DFT results

1. ThMnCu4(100) [No. 216]: r2SCAN work function 4.04 eV
2. BaSbO3 [No. 221], under an applied pressure of 2 GPa: PET-OMAD-S (machine-learned potential) B_0 131 GPa
3. PdPt3Cu2Al2 [No. 42]: PET-OMAD-S (machine-learned potential) Hill-averaged shear modulus G_H 73.54 GPa, Young's modulus (Voigt–Reuss–Hill average) 195.8 GPa, maximum phonon frequency at Γ (simulation cell) 351.9 cm⁻¹, enthalpy of mixing ΔH_mix from the Pmmm end members Pt2CuAl and Pd2CuAl -6.626 meV per atom, ν (Hill average) 0.331, longitudinal acoustic velocity (polycrystalline average) 4.666 km s⁻¹
4. In4N3Sb [No. 6]: PET-OMat-S (machine-learned potential) (remark: without LO-TO splitting) maximum zone-center phonon frequency (no LO-TO splitting) 491 cm⁻¹
5. Ga4AlAs3N2 [C2]: HISS lowest optical-branch frequency at the BZ center (negative for an imaginary mode) 117.7 cm⁻¹
6. Ba3Ag2Al4 [No. 12]: r2SCAN formation energy per atom -0.24 eV atom⁻¹
7. AuVO4 [No. 85]: r2SCAN mass density 5.48 g/cm3, energy relative to competing phases 29 meV per atom, cohesive energy of the solid 4.72 eV atom⁻¹
8. ThOTe [No. 129]: r2SCAN formation energy per atom -2.90 eV atom⁻¹
9. Sr7Re4O19 [C2/m]: r2SCAN distance to the convex hull 0.0 meV per atom, cohesive energy of the solid 5.79 eV atom⁻¹, mass density 7.05 g/cm3, ΔH_f (incl. SOC) -2.563 eV atom⁻¹
10. K3Na2LiI6 [C2/m]: r2SCAN+rVV10 Li quadrupolar coupling constant C_Q (absolute value) 0.0083 MHz, highest ν_NQR(Li) 0.0042 MHz
11. Zr5Co19P12 [No. 189]: r2SCAN net magnetization 0.34 μB/atom
12. IrPt2Ag [No. 166]: r2SCAN iridium 5d occupation number per atom 7.9, mean energy of the filled iridium 5d states measured from the Fermi level -3.48 eV, platinum 5d occupation number per atom 9.0, mean energy of the filled platinum 5d states measured from the Fermi level -3.50 eV, silver 4d occupation number per atom 9.8, mean energy of the filled silver 4d states measured from the Fermi level -4.56 eV
13. ScIn2CrS6 [No. 146]: r2SCAN shifted to the HSE06 gap theoretical blueshift of the absorption onset from the bandgap 0.02 eV, photon energy at which the direct absorption coefficient reaches 10 μm⁻¹ 2.65 eV, coefficient of direct absorption for 589 nm light 0.00 per μm, limiting efficiency of a 0.5-micrometre-thick solar cell based on the direct absorption spectrum 12.8 %
14. orthorhombic LaScO3 [No. 62], Zr_La center: r2SCAN with HSE06 band edges trap level E_t − E_v (+1/0) 5.00 eV, trap depth E_c − E_t (+1/0) 0.85 eV, trap level E_t − E_v (0/-1) 5.40 eV, trap depth E_c − E_t (0/-1) 0.45 eV
15. LaIn2 [No. 74]: r2SCAN Bader partial charge averaged over La sites 1.28 e, Bader partial charge averaged over In sites -0.64 e
16. ordered Cs0.25Rb0.75CO [No. 38]: r2SCAN formation energy per atom -0.96 eV atom⁻¹
17. ScOF [R-3m]: r2SCAN+rVV10 formation energy per atom -4.06 eV atom⁻¹
18. CaYCuTeS2 [No. 63]: r2SCAN electronic band gap at the r2SCAN level without SOC 0.82 eV
19. Ba3Pt7Al2 [No. 166]: r2SCAN B_0 110 GPa
20. sodalite-type Mg4P6N12S, Li_Mg center: r2SCAN with HSE06 band edges (remark: further charges may be stable) number of unpaired electrons per defect of charge 0 1, number of unpaired electrons per defect of charge -1 0.00
21. C10H10Br2O6 [No. 9]: r2SCAN electronic band gap at the r2SCAN level without SOC 2.80 eV
22. NiMn(SeO4)2 [No. 164]: r2SCAN+U distance to the convex hull 136 meV per atom, mass density 4.30 g/cm3
23. Tl5YF8 [No. 82]: r2SCAN formation energy per atom -2.61 eV atom⁻¹
24. Mg4CdZnO6 [No. 164], uniaxially strained by -0.8% along [0001]: r2SCAN V/N 9.9 Å3/atom
25. Ga2Te3 [No. 9], F_Te center, 4a site at x = 0.13, y = 0.42, z = 0.36, growth conditions giving the lowest defect formation energy: r2SCAN+rVV10 with HSE06 band edges formation energy at the VBM for charge state +1 0.84 eV, formation energy at the VBM for charge state 0 1.52 eV, formation energy at the VBM for charge state -1 1.99 eV
26. TaAs2(20-1) [No. 12], As-terminated, with As and Ta beneath: r2SCAN work function 5.10 eV
27. Fe2WCSn [No. 123]: HSE06 (remark: without LO-TO splitting) maximum zone-center phonon frequency (no LO-TO splitting) 623 cm⁻¹
28. GaAs, (Be_Ga–C_As) defect complex: HSE06 E_b (positive means attraction) for (Be_Ga-C_As)⁻² from Be_Ga⁻¹ + C_As⁻¹ -0.56 eV
29. ordered Sc3Hf0.5Zr0.5 [No. 25]: MACE-MPA-0 (machine-learned potential) formation energy per atom 0.00 eV atom⁻¹
30. Ag2HgSiTeS3 [No. 8]: r2SCAN + spin-orbit coupling (remark: The undoped crystal's own electrons and holes change the coefficient by 10 μV/K or more up to 10¹⁸ per cm³ at 600 K and up to 10¹⁹ at 900 K, and the second set's often at heavier doping and lower temperature too. Those values, of which some even have their sign reversed, hang on the gap, and on giving electrons and holes the same relaxation time. r2SCAN usually makes a gap too narrow. HSE06 gives these bands a gap of 1.09 eV) intrinsic carrier concentration at 300 K 2.3e+14 per cm³, intrinsic carrier concentration at 600 K 1.6e+17 per cm³, intrinsic carrier concentration at 900 K 1.9e+18 per cm³
31. MgZr3Tc2 [No. 123]: r2SCAN optical absorption per unit volume of a small spherical particle in water between 400 and 700 nm 9.7 μm²/μm³, optical absorption per unit volume of a small spherical particle in water between 700 and 1350 nm 4.9 μm²/μm³
32. AgCu2AsS4 [I-42m]: r2SCAN phonon free energy at 50 K 34 meV per atom, phonon free energy at 100 K 29 meV per atom, phonon free energy at 200 K 9 meV per atom, phonon free energy at 298 K -21 meV per atom, phonon free energy at 600 K -157 meV per atom, phonon free energy at 1000 K -395 meV per atom